Calculated properties

Compound, Space group, Method, Remark, Result
MgMn2N3, P3_112, r2SCAN meta-GGA, -, magnetic moment per formula unit 0.00 μB
LuMoO4, C2/c, r2SCAN+U, -, total moment μ_tot 0.00 μB per formula unit
Co7Al, Fm-3m, r2SCAN meta-GGA, -, magnetic moment 11.67 μB per formula unit
Li2HgSBr2, Cmc2_1, HSE06+D3, -, net magnetic moment 0.00 μB/formula unit
Mn7Sb(PO4)12, P1, r2SCAN+U, -, magnetic moment per formula unit 0.00 μB
Nb3Mn2Si, Fd-3m, DFT (PBE), another spin order may be lower, total spin moment per formula unit 0.67 μB
CsLuHfO4, P2_1/m, r2SCAN meta-GGA, -, total spin moment 0.00 μB per formula unit
KAg2P3, C2/c, r2SCAN+rVV10, -, magnetic moment 0.00 μB per formula unit
Mg2HfV, I4/mmm, r2SCAN meta-GGA, -, magnetic moment 0.00 μB per formula unit
Cs2Cu2PaS4, C2/m, r2SCAN+rVV10, -, total magnetic moment per formula unit 0.00 Bohr magnetons
Sc17B36Te, R-3m, r2SCAN meta-GGA, -, total spin moment 0.00 μB per formula unit
LuNiC2, Amm2, r2SCAN meta-GGA, -, magnetic moment 0.00 μB per formula unit
TlInCl2, P21, r2SCAN+rVV10, -, total spin moment 0.00 μB per formula unit
Y3Al11, Immm, DFT (PBE), -, net moment 0.00 μB/formula unit
Li5Ir2Ga3, R-3m, r2SCAN meta-GGA, -, magnetic moment per formula unit 0.00 μB
La3ReO6Cl3, P63/m, r2SCAN meta-GGA, -, total magnetic moment per formula unit 0.00 μB
Tl2PtO2, Ibam, r2SCAN+rVV10, -, total spin moment 0.00 μB per formula unit
Ho3N2, P-3m1, r2SCAN+D4, 4f moments left out, net magnetic moment 0.00 μB/formula unit
HfZr2Pd2, P4/nmm, r2SCAN meta-GGA, -, net moment per formula unit 0.00 μB
Co4Al5Si, C2/m, r2SCAN meta-GGA, -, net moment 0.00 μB/formula unit
Hf2As4O13F2, C2, r2SCAN+rVV10, -, total moment μ_tot 0.00 μB per formula unit
Mo2ZrVSe8, P-3m1, HSEsol, another spin order may be lower, total magnetic moment 1.03 μB/formula unit
MnIr3, P4/mmm, PBEsol+SOC, not the ground state, net magnetic moment 0.00 μB/formula unit
CoInAlSe4, I-4, HSE06 hybrid DFT, another spin order may be lower, total spin moment 3.00 μB per formula unit
CdGaON, Pmn2_1, r2SCAN meta-GGA, -, magnetic moment 0.00 μB per formula unit
Pb2Fe2OS2F2, I4/mmm, PBEsol+SOC, another spin order may be lower, magnetic moment 7.76 μB/formula unit
ZrSn2SeS5, P3m1, r2SCAN+rVV10, -, total magnetic moment per formula unit 0.00 μB
Cs2CuHg2O4, P-1, r2SCAN+rVV10, -, magnetic moment 0.00 μB per formula unit
Mn13O16(PO4)2, F222, r2SCAN+U, -, total moment μ_tot 53.00 μB per formula unit
Ag5In2Cl12, C2/m, r2SCAN meta-GGA, -, total spin moment 0.00 μB/formula unit
Tl3PbBr5, P4_1, r2SCAN+rVV10, -, total spin moment per formula unit 0.00 μB
MnS, P63/mmc, DFT (PBEsol), not the ground state, magnetic moment per formula unit 2.00 μB